DFT results

Task: estimate the HSE06 result for La on Al's site in amorphous Al3O3N (remark: this method failed its lab check in oxides; a learned potential made the glass; often metastable; the carrier often lies away from the defect).
Answer: standard deviation of the (0/-1) charge transition level above the VBM across sites 0.58 eV

Q: What does r²SCAN+rVV10 with HSE06 band edges give for a V_Se center in CdZnSe2 in #160 (Wyckoff position 3a at (0, 0, 0.62), chemical potentials most favourable to the defect)?
A: The ΔEf(q = +2) with the Fermi energy at the VBM is -0.13 eV, the ΔEf(q = +1) with the Fermi energy at the VBM is 0.73 eV, the ΔEf(q = 0) with the Fermi energy at the VBM is 0.75 eV and the ΔEf(q = -1) with the Fermi energy at the VBM is 3.32 eV.

Task: estimate the r2SCAN result for Mo2Ru7Co in #156.
Answer: magnetization M 0.12 Bohr magnetons per atom

Q: What does r²SCAN+U+rVV10 shifted to the HSE06 gap give for PbMnBr6 in #162?
A: The static refractive index n(0) is 2.67, the ε∞ is 7.11, the index of refraction at 589 nm is 1.69, the Δn (long-wavelength limit) is 0.161, the refractive-index anisotropy at 589 nm is 0.389 and the energy at which direct absorption first reaches 1 per micrometre is 0.90 eV.